First-principles data

1. InNb₄Zr₂ in #139: PBEsol with the coupling to phonons Sommerfeld constant γ 39.27 mJ/(mol K²)
2. CuMg₃Sc₄ in #123: PBEsol with the coupling to phonons Sommerfeld constant γ 27.41 mJ/(mol K²)
3. CuNbSi in #129: PBEsol with the coupling to phonons Sommerfeld constant γ 1.31 mJ/(mol K²)